Crystal; Symmetry; Method; Remark; Result; experimental value
Ca2VO4; Fd-3m; r²SCAN; -; calculated bandgap energy 0.43 eV; -
cubic perovskite RbNiF3; -; r²SCAN; -; calculated lowest direct bandgap 3.21 eV; -
BaMgSnS4; I-4, tetragonal; r²SCAN; -; total magnetic moment per atom 0.00 μB/atom; -
CdCl2-type CdBr2; -; r²SCAN+rVV10; without LO-TO splitting; highest phonon wavenumber at q = 0 (without LO–TO splitting) 164 cm^-1; -
Na2TlGaTe4; I-42m; r²SCAN+rVV10; -; "ρ_calc 5.78 g/cc; signed distance to the hull of all other phases (positive above) 44 meV/atom; cohesive energy of the solid 2.81 eV/atom"; -
RaBaFe2O5; Immm; r²SCAN; -; volume 14.8 Å3/atom; -
CrCl3; R-3c, rhombohedral; GGA-PBE; -; heat of formation -1.04 eV/atom; CrCl3 (phase not stated): formation enthalpy = -556.5 kJ/mol (298 K)
La2W3O12; Pbcn; r²SCAN; -; "high-frequency relative permittivity 2.60; lowest optical phonon frequency at Γ 24 cm^-1; highest zone-centre vibrational frequency including the LO shift 1001 cm^-1"; -